| Crystal | Theory | Unit-cell volume [Å³] | Number of formula units Z |
|---|---|---|---|
| rutile TiO2 | Buckingham (force field) | 60.73 | 2 |